Computed values

At the Boltzmann equation in r2SCAN+rVV10 level, In<sub>5</sub>As<sub>3</sub>Se<sub>3</sub> [Pmm2] shows a ratio of coherence conductivity κ<sub>c</sub> to total lattice thermal conductivity κ<sub>L</sub> at 300 K (BTE with the r2SCAN functional) of 2.87 %, a r2SCAN BTE mode-averaged phonon linewidth normalized by frequency at 300 K of 1.41 % and a BTE-calculated mean phonon thermal conductivity κ<sub>ph</sub> at 300 K using the r²SCAN functional of 3.25 W m-1 K-1.

According to Boltzmann equation in r2SCAN, AgGa<sub>2</sub>AsSe<sub>2</sub> [I-4m2] has a ratio of coherence conductivity κ<sub>c</sub> to total lattice thermal conductivity κ<sub>L</sub> at 300 K (BTE with the r2SCAN functional) of 5.60 %, a ratio of maximum to minimum directional lattice thermal conductivity at 300 K from the Boltzmann transport equation with the r2SCAN functional of 3.00, a κ<sub>lat</sub> along the lowest-conductivity axis (T = 300 K, BTE, r²SCAN) of 0.81 W m-1 K-1, a r2SCAN BTE mode-averaged phonon linewidth normalized by frequency at 300 K of 3.63 % and a BTE-calculated mean phonon thermal conductivity κ<sub>ph</sub> at 300 K using the r²SCAN functional of 1.90 W m-1 K-1.

According to Boltzmann equation in r2SCAN+rVV10, Cd<sub>2</sub>ZnS<sub>3</sub> [Cc] has a ratio of coherence conductivity κ<sub>c</sub> to total lattice thermal conductivity κ<sub>L</sub> at 300 K (BTE with the r2SCAN functional) of 1.49 %, a ratio of maximum to minimum directional lattice thermal conductivity at 300 K from the Boltzmann transport equation with the r2SCAN functional of 1.15, a κ<sub>lat</sub> along the lowest-conductivity axis (T = 300 K, BTE, r²SCAN) of 6.68 W m-1 K-1, a r2SCAN BTE mode-averaged phonon linewidth normalized by frequency at 300 K of 0.94 % and a BTE-calculated mean phonon thermal conductivity κ<sub>ph</sub> at 300 K using the r²SCAN functional of 7.20 W m-1 K-1.

At the Boltzmann equation in r2SCAN+rVV10 level, La2PdSe3 [Pnma] shows a ratio of coherence conductivity κ<sub>c</sub> to total lattice thermal conductivity κ<sub>L</sub> at 300 K (BTE with the r2SCAN functional) of 29.00 %, a ratio of maximum to minimum directional lattice thermal conductivity at 300 K from the Boltzmann transport equation with the r2SCAN functional of 1.74, a κ<sub>lat</sub> along the lowest-conductivity axis (T = 300 K, BTE, r²SCAN) of 0.59 W m-1 K-1, a r2SCAN BTE mode-averaged phonon linewidth normalized by frequency at 300 K of 5.10 % and a BTE-calculated mean phonon thermal conductivity κ<sub>ph</sub> at 300 K using the r²SCAN functional of 0.73 W m-1 K-1.

According to Boltzmann equation in r2SCAN, SmN [Fm-3m] has a ratio of coherence conductivity κ<sub>c</sub> to total lattice thermal conductivity κ<sub>L</sub> at 300 K (BTE with the r2SCAN functional) of 1.60 %, a ratio of maximum to minimum directional lattice thermal conductivity at 300 K from the Boltzmann transport equation with the r2SCAN functional of 1.00, a κ<sub>lat</sub> along the lowest-conductivity axis (T = 300 K, BTE, r²SCAN) of 11.13 W m-1 K-1, a r2SCAN BTE mode-averaged phonon linewidth normalized by frequency at 300 K of 2.77 % and a r2SCAN direction-averaged lattice thermal conductivity κ<sub>L</sub> at 300 K of 11.1 W m-1 K-1.

At the Boltzmann equation in r2SCAN level, CdBe<sub>3</sub>Se<sub>4</sub> [R3m] shows a ratio of coherence conductivity κ<sub>c</sub> to total lattice thermal conductivity κ<sub>L</sub> at 300 K (BTE with the r2SCAN functional) of 1.19 %, a ratio of maximum to minimum directional lattice thermal conductivity at 300 K from the Boltzmann transport equation with the r2SCAN functional of 2.30, a κ<sub>lat</sub> along the lowest-conductivity axis (T = 300 K, BTE, r²SCAN) of 5.91 W m-1 K-1, a r2SCAN BTE mode-averaged phonon linewidth normalized by frequency at 300 K of 0.97 % and a r2SCAN direction-averaged lattice thermal conductivity κ<sub>L</sub> at 300 K of 11.0 W m-1 K-1.

At the Boltzmann equation in r2SCAN+rVV10 level, ZrI2 [R3m] (remark: relaxed again to a volume 9% larger than its try's) shows a ratio of coherence conductivity κ<sub>c</sub> to total lattice thermal conductivity κ<sub>L</sub> at 300 K (BTE with the r2SCAN functional) of 0.19 %, a ratio of maximum to minimum directional lattice thermal conductivity at 300 K from the Boltzmann transport equation with the r2SCAN functional of 10.81, a κ<sub>lat</sub> along the lowest-conductivity axis (T = 300 K, BTE, r²SCAN) of 1.22 W m-1 K-1, a r2SCAN BTE mode-averaged phonon linewidth normalized by frequency at 300 K of 0.65 % and a BTE-calculated mean phonon thermal conductivity κ<sub>ph</sub> at 300 K using the r²SCAN functional of 9.17 W m-1 K-1.

In the lab, Nb2O5 (amorphous) shows a thermal conductivity of 1 W/(m K) (film, 298 K, before heating, picosecond thermoreflectance). According to Boltzmann equation in r2SCAN, R-Nb<sub>2</sub>O<sub>5</sub> [C2/m] has a ratio of coherence conductivity κ<sub>c</sub> to total lattice thermal conductivity κ<sub>L</sub> at 300 K (BTE with the r2SCAN functional) of 3.92 %, a r2SCAN anisotropy ratio (max/min) of the lattice thermal conductivity κ<sub>L</sub> at 300 K of 1.52, a r2SCAN phonon thermal conductivity κ<sub>ph</sub> in the direction of poorest heat conduction at 300 K of 6.99 W m-1 K-1, a r2SCAN average phonon linewidth-to-frequency ratio at 300 K of 2.6 % and a BTE-calculated mean phonon thermal conductivity κ<sub>ph</sub> at 300 K using the r²SCAN functional of 9.37 W m-1 K-1.